{"compound": "Ho(OH)3", "space_group": "P63/m", "system": "holes", "method": "r2SCAN + SOC", "thermoelectric power (TEP) at 900 K with doping of 1e+18 per cubic centimetre [μV/K]": 715, "thermoelectric power (TEP) at 900 K with doping of 1e+19 per cubic centimetre [μV/K]": 517, "thermoelectric power (TEP) at 900 K with doping of 1e+20 per cubic centimetre [μV/K]": 324, "thermoelectric power (TEP) at 900 K with doping of 1e+21 per cubic centimetre [μV/K]": 159}
{"compound": "ordered Mg₀.₅Zn₀.₅Se", "space_group": "Pmn2₁", "system": "hole transport", "method": "r2SCAN + SOC", "thermoelectric power (TEP) at 900 K with doping of 1e+18 per cubic centimetre [μV/K]": 708, "thermoelectric power (TEP) at 900 K with doping of 1e+19 per cubic centimetre [μV/K]": 510, "thermoelectric power (TEP) at 900 K with doping of 1e+20 per cubic centimetre [μV/K]": 316, "thermoelectric power (TEP) at 900 K with doping of 1e+21 per cubic centimetre [μV/K]": 144}
{"compound": "AgPdO₂", "space_group": "P2/m", "system": "electrons in the conduction band", "method": "HSE06 + SOC", "thermoelectric power (TEP) at 900 K with doping of 1e+18 per cubic centimetre [μV/K]": -663, "thermoelectric power (TEP) at 900 K with doping of 1e+19 per cubic centimetre [μV/K]": -481, "thermoelectric power (TEP) at 900 K with doping of 1e+20 per cubic centimetre [μV/K]": -285, "thermoelectric power (TEP) at 900 K with doping of 1e+21 per cubic centimetre [μV/K]": -116}
{"compound": "ordered HgSe₀.₂₅S₀.₇₅", "space_group": "Pmn2₁", "system": "electrons in the conduction band", "method": "r2SCAN + SOC", "remark": "The undoped crystal's own electrons and holes change the coefficient by 10 μV/K or more up to 10¹⁸ per cm³ at 300 K, up to 10¹⁹ at 600 K and up to 10¹⁹ at 900 K, and the second set's often at heavier doping and lower temperature too. Those values hang on the overlap, and on giving electrons and holes the same relaxation time. r2SCAN can close a real gap", "thermoelectric power (TEP) at 900 K with doping of 1e+18 per cubic centimetre [μV/K]": -60, "thermoelectric power (TEP) at 900 K with doping of 1e+19 per cubic centimetre [μV/K]": -75}
{"compound": "BaZn(CO₃)F₂", "space_group": "P6₃/m", "system": "hole transport", "method": "HSE06 + SOC", "remark": "The holes are so heavy that they may hop rather than move in bands, which the calculation assumes", "thermoelectric power (TEP) at 900 K with doping of 1e+18 per cubic centimetre [μV/K]": 859, "thermoelectric power (TEP) at 900 K with doping of 1e+19 per cubic centimetre [μV/K]": 661, "thermoelectric power (TEP) at 900 K with doping of 1e+20 per cubic centimetre [μV/K]": 463, "thermoelectric power (TEP) at 900 K with doping of 1e+21 per cubic centimetre [μV/K]": 261}
{"compound": "vacancy-ordered double perovskite Cs₂TiCl₆", "system": "hole transport", "method": "HSE06 + SOC", "thermoelectric power (TEP) at 900 K with doping of 1e+18 per cubic centimetre [μV/K]": 847, "thermoelectric power (TEP) at 900 K with doping of 1e+19 per cubic centimetre [μV/K]": 648, "thermoelectric power (TEP) at 900 K with doping of 1e+20 per cubic centimetre [μV/K]": 450, "thermoelectric power (TEP) at 900 K with doping of 1e+21 per cubic centimetre [μV/K]": 253}
{"compound": "BaAg₂GeTe₃S", "space_group": "P1", "system": "electrons in the conduction band", "method": "HSE06 + SOC", "thermoelectric power (TEP) at 900 K with doping of 1e+18 per cubic centimetre [μV/K]": -298, "thermoelectric power (TEP) at 900 K with doping of 1e+19 per cubic centimetre [μV/K]": -324, "thermoelectric power (TEP) at 900 K with doping of 1e+20 per cubic centimetre [μV/K]": -156}
{"compound": "ordered Mg₀.₅Hg₀.₅Se", "space_group": "Cm", "system": "electrons in the conduction band", "method": "r2SCAN + SOC", "thermoelectric power (TEP) at 900 K with doping of 1e+18 per cubic centimetre [μV/K]": -388, "thermoelectric power (TEP) at 900 K with doping of 1e+19 per cubic centimetre [μV/K]": -203, "thermoelectric power (TEP) at 900 K with doping of 1e+20 per cubic centimetre [μV/K]": -74}
{"compound": "Sr₃Ga₂P₄", "space_group": "Pnnm", "system": "electrons in the conduction band", "method": "r2SCAN + SOC", "remark": "The undoped crystal's own electrons and holes change the coefficient by 10 μV/K or more up to 10¹⁸ per cm³ at 900 K, and the second set's often at heavier doping and lower temperature too. Those values hang on the gap, and on giving electrons and holes the same relaxation time. r2SCAN usually makes a gap too narrow. HSE06 gives these bands a gap of 1.20 eV", "thermoelectric power (TEP) at 900 K with doping of 1e+18 per cubic centimetre [μV/K]": -392, "thermoelectric power (TEP) at 900 K with doping of 1e+19 per cubic centimetre [μV/K]": -410, "thermoelectric power (TEP) at 900 K with doping of 1e+20 per cubic centimetre [μV/K]": -219, "thermoelectric power (TEP) at 900 K with doping of 1e+21 per cubic centimetre [μV/K]": -43}
{"compound": "CsNdO₂", "space_group": "P6₃/mmc", "system": "electrons in the conduction band", "method": "HSE06 hybrid DFT", "thermoelectric power (TEP) at 900 K with doping of 1e+18 per cubic centimetre [μV/K]": -661, "thermoelectric power (TEP) at 900 K with doping of 1e+19 per cubic centimetre [μV/K]": -463, "thermoelectric power (TEP) at 900 K with doping of 1e+20 per cubic centimetre [μV/K]": -269, "thermoelectric power (TEP) at 900 K with doping of 1e+21 per cubic centimetre [μV/K]": -100}
{"compound": "Nowotny–Juza LiZnN", "system": "hole transport", "method": "HSE06 + SOC", "thermoelectric power (TEP) at 900 K with doping of 1e+18 per cubic centimetre [μV/K]": 750, "thermoelectric power (TEP) at 900 K with doping of 1e+19 per cubic centimetre [μV/K]": 552, "thermoelectric power (TEP) at 900 K with doping of 1e+20 per cubic centimetre [μV/K]": 355, "thermoelectric power (TEP) at 900 K with doping of 1e+21 per cubic centimetre [μV/K]": 170}
{"compound": "CaMgGe", "space_group": "Pnma", "system": "holes", "method": "r2SCAN + SOC", "remark": "The undoped crystal's own electrons and holes change the coefficient by 10 μV/K or more up to 10¹⁸ per cm³ at 300 K, up to 10¹⁹ at 600 K and up to 10²⁰ at 900 K, and the second set's often at heavier doping and lower temperature too. Those values, of which some even have their sign reversed, hang on the gap, and on giving electrons and holes the same relaxation time. r2SCAN usually makes a gap too narrow. HSE06 gives these bands a gap of 0.27 eV", "thermoelectric power (TEP) at 900 K with doping of 1e+18 per cubic centimetre [μV/K]": -22, "thermoelectric power (TEP) at 900 K with doping of 1e+19 per cubic centimetre [μV/K]": 12, "thermoelectric power (TEP) at 900 K with doping of 1e+20 per cubic centimetre [μV/K]": 160, "thermoelectric power (TEP) at 900 K with doping of 1e+21 per cubic centimetre [μV/K]": 95}
{"compound": "Y3PO3", "space_group": "C2/m", "system": "electrons", "method": "HSE06 + SOC", "thermoelectric power (TEP) at 900 K with doping of 1e+18 per cubic centimetre [μV/K]": -806, "thermoelectric power (TEP) at 900 K with doping of 1e+19 per cubic centimetre [μV/K]": -608, "thermoelectric power (TEP) at 900 K with doping of 1e+20 per cubic centimetre [μV/K]": -410, "thermoelectric power (TEP) at 900 K with doping of 1e+21 per cubic centimetre [μV/K]": -213}
{"compound": "BaLaCuSe₃", "space_group": "Cmcm", "system": "hole transport", "method": "r2SCAN + SOC", "thermoelectric power (TEP) at 900 K with doping of 1e+18 per cubic centimetre [μV/K]": 723, "thermoelectric power (TEP) at 900 K with doping of 1e+19 per cubic centimetre [μV/K]": 528, "thermoelectric power (TEP) at 900 K with doping of 1e+20 per cubic centimetre [μV/K]": 333, "thermoelectric power (TEP) at 900 K with doping of 1e+21 per cubic centimetre [μV/K]": 163}